Calculated properties

Calculations on PdMgO3 (space group P21/c) with r2SCAN+rVV10 yield a ρ_calc of 5.94 g/cm^3, an E_hull (compound itself excluded from the hull) of 42 meV atom⁻¹ and a cohesive energy of the solid of 4.47 eV per atom.

Calculations on Mo3Y2O12 (space group P-1) with DFT-r2SCAN yield a bulk modulus K of 69 GPa.

Calculations on PdLaSi2 (space group Cmcm) with DFT-r2SCAN yield an interband contribution to ε2 at 3 eV of 11 and an interband contribution to ε2 at 5 eV of 7.5.

Calculations on NaCsN4 (space group I41/amd) with DFT-r2SCAN yield a Cs-site Vzz of 6.09 ×10²¹ V/m², a cesium electric field gradient (EFG) asymmetry parameter of 0.00, a Cs NQCC (absolute value) of 0.505 MHz, a position of the highest-frequency peak in the cesium NQR spectrum of 0.108 MHz, a Na-site Vzz of 1.07 ×10²¹ V/m² and a sodium electric field gradient (EFG) asymmetry parameter of 0.00.

With r2SCAN+rVV10, we obtain for ScTeSe (space group Cmcm) a DOS at EF with SOC of 0.20 per eV per atom.

Calculations on AsTe (space group P-3m1) with r2SCAN+rVV10 yield an interband contribution to ε2 at 0.5 eV of 37, an interband contribution to ε2 at 0.75 eV of 52, an interband contribution to ε2 at 1 eV of 68, an interband contribution to ε2 at 1.25 eV of 81, an interband contribution to ε2 at 1.5 eV of 83 and an interband contribution to ε2 at 2 eV of 58.

Calculations on AuBi4Te7 (space group P-3m1) with r2SCAN+rVV10 yield a lightness (L*) of 85, a CIE a* of 0.00, a b* of -4 and a chroma (C*ab) of 4.

With r2SCAN+U, we obtain for VNbSiO5 (space group C2/c) an average volume per atom of 12.2 Å³/atom.

Calculations on MoVZr (space group P3m1) (with the lattice vectors of ZrNbMo) with DFT-PBEsol yield a minimum optical phonon frequency ω_min at the Γ point (imaginary modes negative) of 117.6 cm-1.

Calculations on Nb substituting for Hf (next to 2 S, 2 Se and 2 Te) in Hf2S2SeTe (space group Pm) (1 in 8) with SevenNet-l3i5+D3(BJ) (machine-learned potential) yield a substitution energy E_sub of 1.76 eV.

With DFT-r2SCAN, we obtain for InAu2BaGe (space group P4/nmm) a n(Ba 5p) per atom summed over filled states of 6.0, an EF-referenced center of mass of the occupied Ba 5p partial DOS of -13.48 eV, a n(Au 5d) per atom summed over filled states of 9.6, an EF-referenced center of mass of the occupied Au 5d partial DOS of -4.77 eV, a n(In 5s) per atom summed over filled states of 1.3 and an EF-referenced center of mass of the occupied In 5s partial DOS of -5.37 eV.

With TASK, we obtain for RuVP (space group F-43m) an orientationally averaged effective hole mass (harmonic average) of 0.700 m₀.

Calculations on Ga4Au3RhLa2 (space group P-4m2) with DFT-r2SCAN yield a reflectance at 450 nm of 50 %, a reflectance at 550 nm of 56 %, a reflectance at 633 nm of 56 % and a reflectance at 650 nm of 57 %.

Calculations on PdCoO2(0001) [R-3m] on top of B4C(010) [Cm] with r2SCAN+rVV10 (remark: this method failed a lab check: work of separation) yield a work per unit area to separate the interface into two free surfaces of 4.87 J/m2.

With r2SCAN with HSE06 band edges, we obtain for S_i in sulvanite (VCu3S4) a ZPL position for hole capture by a center of charge -1 of 1.64 eV, a lattice reorganization energy λ (h⁺ capture, initial q = -1) of 0.11 eV, an average phonon energy for hole capture in charge state -1 of 38 meV, a lower bound on the Huang–Rhys factor S for hole capture in charge state -1 of 2.8, a classical hole capture barrier (q = -1) of 5.58 eV and an emission maximum assuming radiative hole capture by a center of charge -1 of 1.53 eV.

With DFT-r2SCAN, we obtain for Nb3P (space group P42/n) a computed energy band gap of 0.00 eV. Measurements on it find a band gap of 0 eV (Ti3P type (tP32), a metal, no gap).